[r2SCAN+rVV10] YIn2Te4 (No. 166): volume of the conventional unit cell (hexagonal axes, 21 atoms) = 752.0 Å³
[PBEsol] LaReH9 (P-6m2): volume of the unit cell = 87.12 Å³, number of formula units Z = 1